Calculated properties

Nb3V3Rh2 (R32) by r2SCAN → magnitude of the V quadrupole coupling constant 1.09 MHz, V NQR frequency ν_NQR (highest line) 0.235 MHz, principal EFG component Vzz at the Rh site -0.12 ×10²¹ V/m², EFG asymmetry parameter η at the Rh site 0.00
Zn2Sn intermetallic (Imm2, orthorhombic) by r2SCAN → per-atom electron population of the occupied Zn(3d) states 10, EF-referenced center of mass of the occupied Zn 3d partial DOS -7.88 eV, per-atom electron population of the occupied Sn(5s) states 1.8, EF-referenced center of mass of the occupied Sn 5s partial DOS -7.15 eV, per-atom electron population of the occupied Sn(5p) states 3.3, EF-referenced center of mass of the occupied Sn 5p partial DOS -3.00 eV
Ba5Sb4 (Cmce), holes by HSE06 + SOC → peak thermoelectric power factor per relaxation time at room temperature 4.9 ×10¹⁰ W/(m K² s), peak thermoelectric power factor per relaxation time at 600 K 9.5 ×10¹⁰ W/(m K² s), peak thermoelectric power factor per relaxation time at 900 K 12 ×10¹⁰ W/(m K² s)
Cd2OS (Pnma) by r2SCAN → hull distance 101 meV per atom, cohesive energy of the solid 2.92 eV/atom, calculated density 5.98 g/cc
VPt3 intermetallic (Pm-3m, cubic), T = 300 K by r2SCAN (remark: metallic, and in good metals electrons carry most of the heat; the lattice part leaves out scattering by electrons, so may be too high) → electronic thermal conductivity at room temperature from the Wiedemann–Franz law (PBEsol) 46 W/(m K), lattice thermal conductivity (kL) 6.2 W/(m K), isotopically pure κph 6.2 W/(m K), phonon thermal conductivity for a grain size of 100 nm 4.7 W/(m K), lattice thermal diffusivity 2.3 mm²/s, CV 2.68 MJ/(m³ K), heat-capacity-weighted mean anharmonic linewidth relative to frequency (%) 1.2
KGeSb (P3m1, trigonal) by BEEF-vdW → lowest Γ-point phonon frequency excluding acoustic modes (imaginary reported as negative) 77.95 1/cm
lanthanum nickel oxide (LaNiO2) (P4/mmm, tetragonal), under uniaxial strain of +0.8% in the [001] direction by LDA → magnetic moment per atom 0.0 μB/atom
La2Zn6In intermetallic (P-3m1, trigonal) by r2SCAN → bulk elastic modulus 68 GPa
F-43m ZnS(110) on I-42d AgAlS2(110) by r2SCAN+rVV10 (remark: this method missed its lab check) → VBO (ZnS relative to AgAlS2) -0.54 eV, CBO (ZnS relative to AgAlS2) -0.35 eV
lanthanum zinc iridium oxide (La2ZnIrO6) (R-3, rhombohedral) by r2SCAN → B/G ratio 3.06, speed of sound (longitudinal) 5.41 km s⁻¹, transverse acoustic velocity 2.58 km s⁻¹, mean sound velocity vm 2.90 km s⁻¹, ΘD 373 K, minimum phonon thermal conductivity 1.1 W/(m K)
Sb in place of Ge or Si at the interface of NiSi0.5Ge0.5(10-1) on Si0.5Ge0.5(111), 1.88×10¹⁴ per cm² by HSE06 (remark: a nearly equal site gives another shift; an idealized interface; the same calculation in r2SCAN failed its lab check) → dopant energy at the interface relative to that in bulk Si0.5Ge0.5 -1.05 eV, dopant energy at the interface relative to that in bulk NiSi0.5Ge0.5 -0.48 eV, partitioning energy (bulk NiSi0.5Ge0.5 minus bulk Si0.5Ge0.5) -0.57 eV, change in n-type Schottky barrier height (doped − undoped) -0.05 eV
ZrZnGaAl intermetallic (Pmmm, orthorhombic) by r2SCAN → Zr 4d contribution to N(EF) in states per eV per Zr atom 0.50, Zn 3d contribution to N(EF) in states per eV per Zn atom 0.010, Ga 4s contribution to N(EF) in states per eV per Ga atom 0.010, Ga 4p contribution to N(EF) in states per eV per Ga atom 0.13, Al 3p contribution to N(EF) in states per eV per Al atom 0.12
strontium zirconium antimonide (SrZrSb) (P4/nmm, tetragonal) by r2SCAN (remark: the magnetic order is undecided) → magnetic moment per atom 0.0 μB/atom
CuSbTe2 (Cmmm) by PET-MAD-S 1.6 (machine-learned potential) (remark: without LO-TO splitting) → highest phonon wavenumber at q = 0 (without LO–TO splitting) 161 1/cm
HfSiO4 glass, chromium dopant on a silicon site (CrSi) by HSE06 (remark: this method missed its lab check; a learned potential made the glass) → trap level σ over sites (vertical transition +1 → 0, energies from Ev) 0.38 eV, trap level σ over sites (vertical transition 0 → -1, energies from Ev) 0.35 eV, trap level σ over sites (vertical transition -1 → 0, energies from Ev) 0.38 eV, trap level σ over sites (vertical transition -2 → -1, energies from Ev) 0.28 eV
iron(III) arsenate (P3_121, trigonal) by r2SCAN+U → hull distance 27 meV per atom, calculated density 3.66 g/cc [measured: FeAsO4 (monoclinic, P21/c): density 4.32 g/cm³ (single crystal, specific gravity)]
ZnIn2Ga9 intermetallic (P4/mmm, tetragonal) by r2SCAN → g(EF) 0.39 per eV per atom
manganese palladium silicide (MnPdSi) (P-62m, hexagonal) by r2SCAN → second-order elastic constant C11 239 GPa, second-order elastic constant C12 99.8 GPa, second-order elastic constant C13 107 GPa, second-order elastic constant C33 187 GPa, second-order elastic constant C44 80.0 GPa
NaGaO2 (R-3m) by r2SCAN → energy offset between the first and second valence bands 0.07 eV
Eu3AsSe2 (Immm) by r2SCAN+rVV10 → magnetic moment per atom 3.3 μB/atom
lanthanum ruthenium germanide (LaRuGe) (P4/nmm, tetragonal) by r2SCAN → bulk elastic modulus 74 GPa
magnesium ruthenium silicide (MgRuSi) (P4/nmm, tetragonal) by r2SCAN → g(EF) 0.39 per eV per atom
Mo2CSi (Pmn2_1, orthorhombic) by PBEsol → lowest Γ-point phonon frequency excluding acoustic modes (imaginary reported as negative) 135.4 1/cm, λep 0.825, 300 K electron mean free path 2.325 nm
SiGeN2O (P1, triclinic), +0.75% isotropic strain within the (001) plane by PET-OMat-S (machine-learned potential) → volume 13 Å³ per atom
strontium calcium indium nitride (SrCaInN) (Cmcm, orthorhombic) by optB88-vdW → density of states within about 0.2 eV of the Fermi energy 0.310 states/eV per atom
ZrCoAl5 intermetallic (P4/mmm, tetragonal) by r2SCAN → spectral reflectance R(λ) at 450 nm 48 %, spectral reflectance R(λ) at 550 nm 45 %, spectral reflectance R(λ) at 633 nm 48 %, spectral reflectance R(λ) at 650 nm 49 %
Ta5Ga2C3 (R-3m) by PBEsol → weighted surface energy of the Wulff shape 2.47 J/m2, largest {hkl} Wulff area fraction 45.8 %, flatness of the Wulff polyhedron 1, elongation of the Wulff shape 1.16, equilibrium morphology sphericity 0.92, formation energy of a 5 nm nanoparticle -0.351 eV/atom
barium platinum bismuth antimonide (Ba2Pt4BiSb3) (P-4m2, tetragonal) by r2SCAN+rVV10 → Ba 5d contribution to N(EF) in states per eV per Ba atom 0.43, Pt 5d contribution to N(EF) in states per eV per Pt atom 0.35, Bi 6s contribution to N(EF) in states per eV per Bi atom 0.047, Bi 6p contribution to N(EF) in states per eV per Bi atom 0.38, Sb 5s contribution to N(EF) in states per eV per Sb atom 0.056, Sb 5p contribution to N(EF) in states per eV per Sb atom 0.48
manganese gallium nitride (Mn2GaN) (P6_3/mmc, hexagonal) by r2SCAN → magnetic moment per atom 0.0 μB/atom
Ca2Ag3AuAl4 intermetallic (P-4m2, tetragonal) by r2SCAN → volume 21 Å³ per atom
NiCuBi2 (P-3m1) by r2SCAN → D(EF) with spin-orbit interaction 0.39 per eV per atom
calcium nickel germanide (Ca3Ni2Ge7) (Cmmm, orthorhombic) by r2SCAN → mean atoms-in-molecules (AIM) basin volume for Ca 13.3 Å3, mean atoms-in-molecules (AIM) basin volume for Ni 15.3 Å3, mean atoms-in-molecules (AIM) basin volume for Ge 22.2 Å3